Simulation summary

## monoclinic ordered PbSe₀.₇₅S₀.₂₅ in Cm, no. 8
PET-OMat-S (machine-learned potential) results
unit cell volume: 646.2 Å³
number of atoms in the cell: 16

## IrPd21Ge8Te6 in Cm
r²SCAN results
unit cell volume (Z = 2): 1267 Å³
volume per atom: 17.60 Å³

## Sc3In2GaN6 in P2/m
PBEsol results
unit cell volume (Z = 1): 136.7 Å³

## IrB in Cmcm
optB88-vdW results
unit cell volume: 93.07 Å³
number of atoms in the cell: 8
volume per atom: 11.63 Å³